Q: What does the study of doping limits (r2SCAN+rVV10, against HSE06's band edges) give for Cd2Sn2Sb3As in C2?
A: The n-type doping limit below the conduction-band bottom is -0.50 eV and the p-type doping limit above the valence-band top is -0.15 eV.